Calculated properties

MoSi2/Si(110), with segregated S | r2SCAN with HSE06 band edges (remark: this method failed its lab check) | electron Schottky barrier: 0.36 eV | hole Schottky barrier: 0.76 eV
body-centered cubic Mo(110)/trigonal BaSb2O6(10-11) interface | r2SCAN+rVV10 with HSE06 band edges (remark: this method failed a lab check: a barrier's change between two metals on one substrate) | electron Schottky barrier: 0.467 eV | hole Schottky barrier: 4.40 eV
interface of CoSi2(111) on Si(111), type A | HSE06 (remark: an idealized interface; the same calculation in r2SCAN failed its lab check) | Schottky barrier height for electrons, φBn: 0.30 eV | p-type SBH: 0.86 eV
CoPt3 on GaN(000-1) | r2SCAN with HSE06 band edges (remark: this method failed its lab check) | electron Schottky barrier: 0.99 eV | hole Schottky barrier: 2.16 eV
AuPb2 on AlSb(110) | r2SCAN with HSE06 band edges (remark: this method failed its lab check) | electron Schottky barrier: 1.12 eV | hole Schottky barrier: 0.45 eV
NiP/AlN(10-10) | r2SCAN with HSE06 band edges (remark: this method failed its lab check) | electron Schottky barrier: 2.34 eV | hole Schottky barrier: 3.27 eV
HfZn2 on ZnO(000-1) | r2SCAN with HSE06 band edges (remark: this method failed its lab check) | electron Schottky barrier: 0.07 eV | hole Schottky barrier: 2.43 eV
Ni3Si on ZnSe(001) | r2SCAN with HSE06 band edges (remark: this method failed its lab check) | electron Schottky barrier: 0.92 eV | hole Schottky barrier: 1.37 eV
Pd5B2/c-BN(110) | r2SCAN with HSE06 band edges (remark: this method failed its lab check) | electron Schottky barrier: 2.50 eV | hole Schottky barrier: 3.28 eV
Im-3m Nb(110) on F-43m AlP(110) | r2SCAN+rVV10 with HSE06 band edges (remark: this method failed a lab check: a barrier's change between two metals on one substrate) | electron Schottky barrier: 0.483 eV | hole Schottky barrier: 1.78 eV
cubic LaPd3(110)/sillenite-type Bi12SiO20(110) interface | r2SCAN+rVV10 with HSE06 band edges (remark: this method failed a lab check: a barrier's change between two metals on one substrate) | electron Schottky barrier: 0.938 eV | hole Schottky barrier: 2.43 eV
Fm-3m Cu(100) on Ia-3 Y2O3(110) | r2SCAN+rVV10 with HSE06 band edges (remark: this method failed a lab check: a barrier's change between two metals on one substrate) | electron Schottky barrier: 2.12 eV | hole Schottky barrier: 3.56 eV
Hf2Ta2O9/GaN | r2SCAN with hybrid band edges (remark: a learned potential made the glass; this method failed a lab check: barrier for electrons) | electron barrier height: 1.383 eV
monolayer GeSe on Cu(110) | r2SCAN+rVV10 with HSE06 band edges (remark: the sheet didn't stay whole; this method failed a lab check: a barrier's change between two contacts, against spectra) | electron Schottky barrier: 0.937 eV | hole Schottky barrier: 0.933 eV
Ti0.7Hf0.3O2/InSb | r2SCAN with hybrid band edges (remark: a learned potential made the glass; this method failed its lab check) | electron barrier height: 1.978 eV | hole barrier height: 2.922 eV
Pt2Si/Ge(110) | r2SCAN with HSE06 band edges | electron Schottky barrier: 0.612 eV | hole Schottky barrier: 0.0407 eV
YPb3 on Ga2AsP(110) | r2SCAN with HSE06 band edges (remark: this method failed its lab check) | electron Schottky barrier: 0.93 eV | hole Schottky barrier: 0.87 eV
P63/mmc NiSb(10-10) on P42/mnm NiF2(110) | r2SCAN+rVV10 with HSE06 band edges (remark: this method failed a lab check: a barrier's change between two metals on one substrate) | electron Schottky barrier: 2.55 eV | hole Schottky barrier: 3.43 eV
monolayer HfS2 on HfN(100) | r2SCAN+rVV10 with HSE06 band edges (remark: this method failed a lab check: a barrier's change between two contacts, against spectra) | electron Schottky barrier: 0.220 eV | hole Schottky barrier: 1.83 eV
Fm-3m Au(111) on P42/nmc ZrO2(001) | r2SCAN+rVV10 with HSE06 band edges (remark: this method failed a lab check: a barrier's change between two metals on one substrate) | electron Schottky barrier: 1.38 eV | hole Schottky barrier: 4.32 eV; vs measured: Au on ZrO2: Schottky barrier for electrons = 3.5 eV (ALD film on (100) Si, internal photoemission)
ZrNi/ZnO(000-1) | r2SCAN with HSE06 band edges (remark: this method failed its lab check) | electron Schottky barrier: -0.22 eV | hole Schottky barrier: 2.72 eV
face-centered cubic Pt(111)/hexagonal LaSeF(0001) interface | r2SCAN+rVV10 with HSE06 band edges (remark: this method failed a lab check: a barrier's change between two metals on one substrate) | electron Schottky barrier: 0.730 eV | hole Schottky barrier: 1.72 eV
Ag(111) on Ti-ended CaTiO3(010) (orthorhombic perovskite structure) | r2SCAN+rVV10 with HSE06 band edges | electron Schottky barrier: 0.413 eV
tetragonal Zr9S2(110)/C54 RuAl2(111) interface | r2SCAN+rVV10 with HSE06 band edges (remark: this method failed a lab check: a barrier's change between two metals on one substrate) | electron Schottky barrier: 0.84 eV | hole Schottky barrier: -0.24 eV
cubic Ir(110)/tetragonal CuAlS2(110) interface | r2SCAN+rVV10 with HSE06 band edges (remark: this method failed a lab check: a barrier's change between two metals on one substrate) | electron Schottky barrier: 1.55 eV | hole Schottky barrier: 1.58 eV
TaSi2/Si(100), with segregated H | r2SCAN with HSE06 band edges (remark: this method failed its lab check) | electron Schottky barrier: 0.53 eV | hole Schottky barrier: 0.59 eV
Pm-3m LuPd(110) on P41212 SiO2(100) | r2SCAN+rVV10 with HSE06 band edges (remark: this method failed a lab check: a barrier's change between two metals on one substrate) | electron Schottky barrier: 2.57 eV | hole Schottky barrier: 4.98 eV
hexagonal V2AlC(0001)/orthorhombic Ag3AsS4(010) interface | r2SCAN+rVV10 with HSE06 band edges (remark: this method failed a lab check: a barrier's change between two metals on one substrate) | electron Schottky barrier: 0.66 eV | hole Schottky barrier: 0.93 eV
orthorhombic ScGe(010)/cubic Ge(110) interface | r2SCAN+rVV10 with HSE06 band edges (remark: this method failed a lab check: a barrier's change between two metals on one substrate) | electron Schottky barrier: 0.83 eV | hole Schottky barrier: -0.16 eV
Hf(0001) on ThO2(110) (fluorite structure) | r2SCAN+rVV10 with HSE06 band edges | electron Schottky barrier: 1.86 eV
Lu/BAs(001) | r2SCAN with HSE06 band edges (remark: this method failed a lab check: a barrier's change between two contacts on one III–V crystal; this method failed a lab check: a barrier's change between two nitrides or other such compounds on Si or Ge) | electron Schottky barrier: 0.937 eV | hole Schottky barrier: 0.824 eV
Pd(111) bonded to SnO2(100) | r2SCAN+rVV10 with HSE06 band edges | electron Schottky barrier: 0.22 eV